DFT results

## (010)-oriented triclinic Co3Cr4P6O24 surface (P-1), outermost layer CrO3, subsurface P
r2SCAN+U results
outer atoms move out from slab middle (Cr): -0.16 Å

## tetragonal V5Cr4 intermetallic (I4/mmm)
r²SCAN results
formation energy: 0.05 eV per atom